First-principles data

compound	symmetry	functional	volume-normalized absorption cross section of a small nanosphere in water (400–700 nm) [μm²/μm³]	volume-normalized absorption cross section of a small nanosphere in water (700–1350 nm) [μm²/μm³]
ScZrCu	Fmmm	r2SCAN meta-GGA	18	3.2
monoclinic Y₆Sb₃AsS₂	C2/m	r2SCAN+rVV10	12	12
orthorhombic BaYbCdSb₂	Cmc2₁	r2SCAN+rVV10	7.4	2.3
monoclinic CaAgAu	C2/m	r2SCAN meta-GGA	30	8.1
LaPdCd	P-62m	r2SCAN meta-GGA	22	6.3
orthorhombic Mg₅ZrZn₆	Cmmm	r2SCAN meta-GGA	12	3.5
tetragonal MgAu₃Al₂	P4/mmm	r2SCAN meta-GGA	8.0	1.9
orthorhombic ZrAlSi	Cmcm	r2SCAN meta-GGA	12	5.6
cubic Pt₇Ge	Fm-3m	r2SCAN meta-GGA	13	2.9
tetragonal La₂Pt₃CuAs₄	P-4m2	r2SCAN meta-GGA	15	7.6
orthorhombic Ba₂Sb₂As	Immm	r2SCAN+rVV10	14	3.2
orthorhombic YMn₂CP	Cmcm	r2SCAN meta-GGA	15	4.9
orthorhombic Mg₅Ni₆Ge	Immm	r2SCAN meta-GGA	22	6.6
tetragonal LaZnGa₃	I4mm	r2SCAN meta-GGA	11	4.1
trigonal Mg₃Ag₂Au	P-3m1	r2SCAN meta-GGA	10	2.8
tetragonal Sr₂CaZn₄Ga₃	P-4m2	r2SCAN meta-GGA	15	6.9